Computed values

HSE06+SOC run on half-Heusler TiNiSn (#216), conduction electrons finished: largest ratio of power factor to scattering time at 300 K = 13 ×10¹⁰ W/(m K² s), largest ratio of power factor to scattering time at 600 K = 34 ×10¹⁰ W/(m K² s), largest ratio of power factor to scattering time at 900 K = 60 ×10¹⁰ W/(m K² s)
r2SCAN+SOC run on Li6O(PO4)Br (#216), p-type carriers (remark: The holes are so heavy that they may hop rather than move in bands, which the calculation assumes) finished: largest ratio of power factor to scattering time at 300 K = 4.0 ×10¹⁰ W/(m K² s), largest ratio of power factor to scattering time at 600 K = 3.9 ×10¹⁰ W/(m K² s), largest ratio of power factor to scattering time at 900 K = 4.1 ×10¹⁰ W/(m K² s)
r2SCAN+SOC run on GeF3 (#225), p-type carriers finished: largest ratio of power factor to scattering time at 300 K = 34 ×10¹⁰ W/(m K² s), largest ratio of power factor to scattering time at 600 K = 55 ×10¹⁰ W/(m K² s), largest ratio of power factor to scattering time at 900 K = 70 ×10¹⁰ W/(m K² s)
HSE06+SOC run on CuAsO3 (#148), p-type carriers (remark: The holes are so heavy that they may hop rather than move in bands, which the calculation assumes) finished: largest ratio of power factor to scattering time at 600 K = 18 ×10¹⁰ W/(m K² s)
HSE06+SOC run on LuPdAs (P-62m), electrons finished: largest ratio of power factor to scattering time at 300 K = 3.7 ×10¹⁰ W/(m K² s), largest ratio of power factor to scattering time at 600 K = 12 ×10¹⁰ W/(m K² s), largest ratio of power factor to scattering time at 900 K = 17 ×10¹⁰ W/(m K² s)
HSE06+SOC run on Nb2SbO7F (#65), p-type carriers finished: largest ratio of power factor to scattering time at 300 K = 16 ×10¹⁰ W/(m K² s), largest ratio of power factor to scattering time at 600 K = 32 ×10¹⁰ W/(m K² s), largest ratio of power factor to scattering time at 900 K = 44 ×10¹⁰ W/(m K² s)
r2SCAN+SOC run on Rb2BaMo2O8 (#166), conduction electrons finished: largest ratio of power factor to scattering time at 300 K = 11 ×10¹⁰ W/(m K² s), largest ratio of power factor to scattering time at 600 K = 14 ×10¹⁰ W/(m K² s), largest ratio of power factor to scattering time at 900 K = 14 ×10¹⁰ W/(m K² s)
r2SCAN+SOC run on Ba6PtS5 (#12), p-type carriers (remark: The holes are so heavy that they may hop rather than move in bands, which the calculation assumes) finished: largest ratio of power factor to scattering time at 300 K = 8.6 ×10¹⁰ W/(m K² s), largest ratio of power factor to scattering time at 600 K = 6.9 ×10¹⁰ W/(m K² s), largest ratio of power factor to scattering time at 900 K = 6.6 ×10¹⁰ W/(m K² s)
r2SCAN+SOC run on clinoenstatite (MgSiO3) (#14), conduction electrons finished: largest ratio of power factor to scattering time at 300 K = 2.8 ×10¹⁰ W/(m K² s), largest ratio of power factor to scattering time at 600 K = 7.6 ×10¹⁰ W/(m K² s), largest ratio of power factor to scattering time at 900 K = 14 ×10¹⁰ W/(m K² s)
HSE06+SOC run on Y3IrO6 (R-3), holes (remark: The holes are so heavy that they may hop rather than move in bands, which the calculation assumes) finished: largest ratio of power factor to scattering time at 300 K = 0.34 ×10¹⁰ W/(m K² s), largest ratio of power factor to scattering time at 600 K = 0.17 ×10¹⁰ W/(m K² s), largest ratio of power factor to scattering time at 900 K = 0.12 ×10¹⁰ W/(m K² s)
r2SCAN+SOC run on AgAsS (Pnma), electrons (remark: The undoped crystal's own electrons and holes change the coefficient by 10 μV/K or more up to 10¹⁹ per cm³ at 300 K, up to 10¹⁹ at 600 K and up to 10²⁰ at 900 K, and the second set's often at heavier doping and lower temperature too. Those values hang on the gap, and on giving electrons and holes the same relaxation time. r2SCAN usually makes a gap too narrow. HSE06 gives these bands a gap of 0.60 eV) finished: largest ratio of power factor to scattering time at 300 K = 12 ×10¹⁰ W/(m K² s), largest ratio of power factor to scattering time at 600 K = 34 ×10¹⁰ W/(m K² s), largest ratio of power factor to scattering time at 900 K = 52 ×10¹⁰ W/(m K² s)
r2SCAN+SOC run on MgCdZn2Se4 (I-42m), holes finished: largest ratio of power factor to scattering time at 300 K = 7.8 ×10¹⁰ W/(m K² s), largest ratio of power factor to scattering time at 600 K = 27 ×10¹⁰ W/(m K² s), largest ratio of power factor to scattering time at 900 K = 51 ×10¹⁰ W/(m K² s)
r2SCAN+SOC run on zircon-type SmVO4, conduction electrons finished: largest ratio of power factor to scattering time at 300 K = 4.4 ×10¹⁰ W/(m K² s), largest ratio of power factor to scattering time at 600 K = 12 ×10¹⁰ W/(m K² s), largest ratio of power factor to scattering time at 900 K = 19 ×10¹⁰ W/(m K² s)
HSE06+SOC run on LaMoO5 (#14), p-type carriers (remark: The holes are so heavy that they may hop rather than move in bands, which the calculation assumes) finished: largest ratio of power factor to scattering time at 300 K = 3.4 ×10¹⁰ W/(m K² s), largest ratio of power factor to scattering time at 600 K = 2.0 ×10¹⁰ W/(m K² s), largest ratio of power factor to scattering time at 900 K = 1.4 ×10¹⁰ W/(m K² s)
HSE06+SOC run on MgSb2F12 (P-1), holes (remark: The holes are so heavy that they may hop rather than move in bands, which the calculation assumes) finished: largest ratio of power factor to scattering time at 300 K = 5.9 ×10¹⁰ W/(m K² s), largest ratio of power factor to scattering time at 600 K = 7.6 ×10¹⁰ W/(m K² s), largest ratio of power factor to scattering time at 900 K = 7.2 ×10¹⁰ W/(m K² s)
HSE06+SOC run on ordered CdTe0.5Se0.5 (#160), conduction electrons finished: largest ratio of power factor to scattering time at 300 K = 1.3 ×10¹⁰ W/(m K² s), largest ratio of power factor to scattering time at 600 K = 3.5 ×10¹⁰ W/(m K² s), largest ratio of power factor to scattering time at 900 K = 6.3 ×10¹⁰ W/(m K² s)
HSE06+SOC run on AgMg2AlTe4 (#121), p-type carriers finished: maximum S²σ/τ at 300 K for abs(S) ≥ 100 μV/K = 7.5 ×10¹⁰ W/(m K² s)
HSE06+SOC run on olivine-type Mg2SiS4 (Pnma), electrons finished: largest ratio of power factor to scattering time at 600 K = 17 ×10¹⁰ W/(m K² s), largest ratio of power factor to scattering time at 900 K = 31 ×10¹⁰ W/(m K² s)
r2SCAN+SOC run on BiAlBr6 (#2), p-type carriers finished: largest ratio of power factor to scattering time at 300 K = 4.9 ×10¹⁰ W/(m K² s), largest ratio of power factor to scattering time at 600 K = 5.6 ×10¹⁰ W/(m K² s)
r2SCAN+SOC run on SrCaZnAs2 (#36), conduction electrons (remark: The undoped crystal's own electrons and holes change the coefficient by 10 μV/K or more up to 10¹⁸ per cm³ at 900 K, and the second set's often at heavier doping and lower temperature too. Those values hang on the gap, and on giving electrons and holes the same relaxation time. r2SCAN usually makes a gap too narrow. HSE06 gives these bands a gap of 1.24 eV) finished: largest ratio of power factor to scattering time at 300 K = 4.3 ×10¹⁰ W/(m K² s), largest ratio of power factor to scattering time at 600 K = 13 ×10¹⁰ W/(m K² s), largest ratio of power factor to scattering time at 900 K = 22 ×10¹⁰ W/(m K² s)
r2SCAN+SOC run on Ti2Ru3As2 (#160), p-type carriers (remark: The undoped crystal's own electrons and holes change the coefficient by 10 μV/K or more up to 10¹⁸ per cm³ at 600 K and up to 10¹⁹ at 900 K, and the second set's often at heavier doping and lower temperature too. Those values hang on the gap, and on giving electrons and holes the same relaxation time. r2SCAN usually makes a gap too narrow. HSE06 gives these bands a gap of 0.86 eV) finished: largest ratio of power factor to scattering time at 300 K = 8.0 ×10¹⁰ W/(m K² s), largest ratio of power factor to scattering time at 600 K = 26 ×10¹⁰ W/(m K² s), largest ratio of power factor to scattering time at 900 K = 47 ×10¹⁰ W/(m K² s)
r2SCAN+SOC run on BaBiO2(NO3) (Cm), holes finished: largest ratio of power factor to scattering time at 300 K = 6.2 ×10¹⁰ W/(m K² s), largest ratio of power factor to scattering time at 600 K = 13 ×10¹⁰ W/(m K² s), largest ratio of power factor to scattering time at 900 K = 18 ×10¹⁰ W/(m K² s)
r2SCAN+SOC run on BaSeS2 (#113), p-type carriers finished: largest ratio of power factor to scattering time at 300 K = 10 ×10¹⁰ W/(m K² s), largest ratio of power factor to scattering time at 600 K = 28 ×10¹⁰ W/(m K² s), largest ratio of power factor to scattering time at 900 K = 36 ×10¹⁰ W/(m K² s)
r2SCAN+SOC run on cubic Hf3N4, p-type carriers finished: maximum S²σ/τ at 600 K for abs(S) ≥ 100 μV/K = 22 ×10¹⁰ W/(m K² s)